Computed values

Q: What does r2SCAN+U give for Cs2NiO3 (cesium nickel oxide) (space group C2/m)?
A: The conventional cell volume is 543.1 Å³ and the number of formula units Z is 4.

Task: estimate the DFT-r2SCAN result for SnO(SO4) (space group C2/c).
Answer: conventional cell volume 369.0 Å³, number of formula units Z 4 and volume per atom 13.18 Å³

Task: estimate the PET-OMat-S (machine-learned potential) result for In2Ga2Al3P7 (indium gallium aluminum phosphide) (space group R3m).
Answer: conventional cell volume (hexagonal axes, 42 atoms) 940.2 Å³

Q: What does r2SCAN+U give for nickel trifluoride (space group R-3)?
A: The conventional cell volume (hexagonal axes, Z = 6) is 257.0 Å³ and the volume per atom is 10.71 Å³.

Q: What does PET-OMat-S (machine-learned potential) give for Mg3HgSe2Te2 (space group Amm2)?
A: The conventional cell volume is 500.8 Å³ and the number of atoms in the cell is 16.

Q: What does DFT-PBEsol give for ZrNiSi (space group Pnma)?
A: The conventional cell volume (12 atoms) is 175.3 Å³.

Task: estimate the DFT-r2SCAN result for CaCoNiSi2 (calcium cobalt nickel silicide) (space group P4_2/mmc).
Answer: conventional cell volume 149.4 Å³, number of formula units Z 2 and volume per atom 14.94 Å³

Q: What does DFT-r2SCAN give for Au (space group Fm-3m)?
A: The conventional cell volume is 70.11 Å³ and the number of atoms in the cell is 4.

Q: What does MACE-MPA-0 (machine-learned potential) give for intermetallic CoPt5Cu6 (space group P-62m)?
A: The conventional cell volume is 163.5 Å³ and the number of formula units Z is 1.

Task: estimate the DFT-PBE result for TlCu2O4 (thallium copper oxide) (space group I4_1/a).
Answer: conventional cell volume (Z = 4) 320.6 Å³

Task: estimate the GFN1-xTB (tight binding) result for 2H-indium(III) arsenide.
Answer: conventional cell volume (4 atoms) 112.5 Å³

Task: estimate the DFT-r2SCAN result for NaBaInTeO6 (space group P-6c2).
Answer: conventional cell volume (Z = 2) 292.4 Å³